First-principles data

We ran r²SCAN on Sc2Al in P63/mmc and found that its total spin moment is 0.8 μB per formula unit.